DFT results

crystal & space group & functional & result \\
\hline
C$_{20}$H$_{8}$Se$_{2}$ & No. 14 & rVV10 & average electron effective mass 4.78 m0 \\
Si(NH$_{3}$)$_{2}$F$_{4}$ & No. 14 & r²SCAN+rVV10 & hole mass m$_{h}$ at 3 degrees from [101] 1.7 m0; effective hole mass parallel to b 7.5 m0; hole mass m$_{h}$ at 16 degrees from [10−1] 12 m0 \\